## LaTh2O4N (space group Cm)
r2SCAN results
density: 8.27 g/cm³
energy above competing phases: 74 meV/atom
cohesive energy: 7.43 eV/atom